Y<sub>2</sub>InC (P6<sub>3</sub>/mmc)
functional: r²SCAN
states at the Fermi level per eV per atom of its element (Y 4d): 0.49
states at the Fermi level per eV per atom of its element (In 5s): 0.060
states at the Fermi level per eV per atom of its element (In 5p): 1.12
states at the Fermi level per eV per atom of its element (C 2p): 0.12

Sr<sub>2</sub>Ag<sub>4</sub>Sn<sub>3</sub>Ge (P-4m2)
functional: r²SCAN
states at the Fermi level per eV per atom of its element (Sr 4d): 0.37
states at the Fermi level per eV per atom of its element (Ag 4d): 0.080
states at the Fermi level per eV per atom of its element (Sn 5s): 0.047
states at the Fermi level per eV per atom of its element (Sn 5p): 0.64
states at the Fermi level per eV per atom of its element (Ge 4s): 0.080
states at the Fermi level per eV per atom of its element (Ge 4p): 0.47

BaPdBr5 (C2/c)
functional: r²SCAN+rVV10
states at the Fermi level per eV per atom of its element (Ba 5d): 0.001
states at the Fermi level per eV per atom of its element (Pd 4d): 0.13
states at the Fermi level per eV per atom of its element (Br 4p): 0.045

Hf<sub>2</sub>RhGe<sub>2</sub> (P4/mbm)
functional: r²SCAN
states at the Fermi level per eV per atom of its element (Hf 5d): 0.57
states at the Fermi level per eV per atom of its element (Rh 4d): 0.54
states at the Fermi level per eV per atom of its element (Ge 4s): 0.015
states at the Fermi level per eV per atom of its element (Ge 4p): 0.096

Zr<sub>2</sub>Rh<sub>4</sub>Pd<sub>2</sub>B (I4/mmm)
functional: r²SCAN
states at the Fermi level per eV per atom of its element (Zr 4d): 0.12
states at the Fermi level per eV per atom of its element (Rh 4d): 0.71
states at the Fermi level per eV per atom of its element (Pd 4d): 0.44
states at the Fermi level per eV per atom of its element (B 2p): 0.077

Hf5ZrCo6 (Immm)
functional: r²SCAN
states at the Fermi level per eV per atom of its element (Hf 5d): 0.48
states at the Fermi level per eV per atom of its element (Zr 4d): 0.60
states at the Fermi level per eV per atom of its element (Co 3d): 0.15

Ir<sub>2</sub>Sn<sub>3</sub> (P6<sub>3</sub>/mmc)
functional: r²SCAN
states at the Fermi level per eV per atom of its element (Ir 5d): 0.34
states at the Fermi level per eV per atom of its element (Sn 5s): 0.039
states at the Fermi level per eV per atom of its element (Sn 5p): 0.23

Ti<sub>3</sub>MoZn<sub>2</sub> (Cmmm)
functional: r²SCAN
states at the Fermi level per eV per atom of its element (Ti 3d): 1.47
states at the Fermi level per eV per atom of its element (Mo 4d): 0.35
states at the Fermi level per eV per atom of its element (Zn 3d): 0.029

Ni<sub>8</sub>Rh<sub>2</sub>Ge (C2/m)
functional: r²SCAN
states at the Fermi level per eV per atom of its element (Ni 3d): 0.99
states at the Fermi level per eV per atom of its element (Rh 4d): 1.23
states at the Fermi level per eV per atom of its element (Ge 4s): 0.083
states at the Fermi level per eV per atom of its element (Ge 4p): 0.21

Y<sub>5</sub>In<sub>3</sub>S (P6<sub>3</sub>/mcm)
functional: r²SCAN
states at the Fermi level per eV per atom of its element (Y 4d): 0.78
states at the Fermi level per eV per atom of its element (In 5s): 0.017
states at the Fermi level per eV per atom of its element (In 5p): 0.50
states at the Fermi level per eV per atom of its element (S 3p): 0.083

tetragonal LaPt<sub>2</sub>Ge<sub>2</sub>
functional: r²SCAN
states at the Fermi level per eV per atom of its element (La 5d): 0.72
states at the Fermi level per eV per atom of its element (La 4f): 0.10
states at the Fermi level per eV per atom of its element (Pt 5d): 0.37
states at the Fermi level per eV per atom of its element (Ge 4s): 0.068
states at the Fermi level per eV per atom of its element (Ge 4p): 0.39

Y<sub>2</sub>Ir<sub>3</sub>Si<sub>5</sub> (Ibam)
functional: r²SCAN
states at the Fermi level per eV per atom of its element (Y 4d): 0.40
states at the Fermi level per eV per atom of its element (Ir 5d): 0.29
states at the Fermi level per eV per atom of its element (Si 3p): 0.22

PtCu<sub>3</sub>Zn<sub>6</sub> (P2<sub>1</sub>/m)
functional: r²SCAN
states at the Fermi level per eV per atom of its element (Pt 5d): 0.25
states at the Fermi level per eV per atom of its element (Cu 3d): 0.069
states at the Fermi level per eV per atom of its element (Zn 3d): 0.007

CrCo2 (Cmcm)
functional: r²SCAN
states at the Fermi level per eV per atom of its element (Cr 3d): 0.53
states at the Fermi level per eV per atom of its element (Co 3d): 0.64

Tb<sub>4</sub>Zn<sub>5</sub>Ge<sub>6</sub> (Cmc2<sub>1</sub>)
functional: r²SCAN
states at the Fermi level per eV per atom of its element (Tb 5d): 0.38
states at the Fermi level per eV per atom of its element (Zn 3d): 0.007
states at the Fermi level per eV per atom of its element (Ge 4s): 0.019
states at the Fermi level per eV per atom of its element (Ge 4p): 0.20

TaNb<sub>3</sub>Ru<sub>2</sub> (Cmmm)
functional: r²SCAN
states at the Fermi level per eV per atom of its element (Ta 5d): 0.38
states at the Fermi level per eV per atom of its element (Nb 4d): 0.41
states at the Fermi level per eV per atom of its element (Ru 4d): 0.37